First-principles data

crystal, symmetry, method, result
La3(BO3)S3, P-1, r2SCAN shifted to the HSE06 gap, long-wavelength index of refraction 2.28; electronic dielectric constant 5.18; real part of the complex refractive index at 589 nm 2.38; zero-frequency electronic birefringence Δn(0) 0.060; refractive-index anisotropy at 589 nm 0.071; direct-transition absorption onset at α = 1 × 10⁴ cm⁻¹ 3.23 eV
SrYAgF6, P-31c, r2SCAN shifted to the HSE06 gap, long-wavelength index of refraction 1.47; electronic dielectric constant 2.16; real part of the complex refractive index at 589 nm 1.48; zero-frequency electronic birefringence Δn(0) 0.019; refractive-index anisotropy at 589 nm 0.020; constringence 79